{"compound": "CrGeS3", "space_group": "R-3", "method": "r2SCAN+rVV10", "separation of the two highest valence bands in the VBM spin channel [eV]": 0.16}
{"compound": "LiTb2FeO6", "space_group": "R-3", "method": "r2SCAN+U", "separation of the two highest valence bands in the VBM spin channel [eV]": 0.32}
{"compound": "IrFrF6", "space_group": "C2/m", "method": "DFT-r2SCAN", "separation of the two highest valence bands in the VBM spin channel [eV]": 0.48}
{"compound": "Cm2O2(CN2)", "space_group": "P-3m1", "method": "DFT-r2SCAN", "separation of the two highest valence bands in the VBM spin channel [eV]": 0.00}
{"compound": "UCoKSe3", "space_group": "Cmcm", "method": "r2SCAN+rVV10", "separation of the two highest valence bands in the VBM spin channel [eV]": 0.00}
{"compound": "BaN", "space_group": "C2/m", "method": "r2SCAN+rVV10", "separation of the two highest valence bands in the VBM spin channel [eV]": 0.04}
{"compound": "Ag3Gd2RbTe5", "space_group": "Cmcm", "method": "r2SCAN+rVV10", "separation of the two highest valence bands in the VBM spin channel [eV]": 0.00}
{"compound": "MoV2TaO6", "space_group": "R3", "method": "r2SCAN+U", "separation of the two highest valence bands in the VBM spin channel [eV]": 0.12}